First-principles data

## Nd2CoO4 (I4/mmm)
HSE06 results
net moment: 1.29 μB/atom

## Sr12MgAg6 (Im-3)
r²SCAN results
elastic constant (C11): 32.6 GPa
elastic constant (C12): 12.1 GPa
elastic constant (C44): 7.5 GPa

## Cu3Sn(PO4)4 (Pm)
r²SCAN results
bulk modulus: 46 GPa

## rhombohedral PdBe4B (R3m)
r²SCAN results
density: 5.01 g/cm³
energy above competing phases: 136 meV/atom
cohesive energy: 4.41 eV/atom
states at Fermi level: 0.16 per eV per atom

## Mo2S2SeTe (P1)
r2SCAN+D3(BJ) results
volume: 20.2 Å³/atom

## orthorhombic Tl3IBr2 (Immm)
r2SCAN+rVV10 results
energy of formation: -0.84 eV/atom

## monoclinic Cs2SrCd2S4 (C2/m)
r2SCAN+rVV10 results
quadrupole coupling size (Sr): 56.0 MHz
highest NQR line (Sr): 9.30 MHz
field gradient Vzz (Cd): -7.71 ×10²¹ V/m²
field gradient's asymmetry (Cd): 0.62

## triclinic C20H34N4O18U2 (P-1)
r2SCAN+rVV10 results
energy of formation: -0.75 eV/atom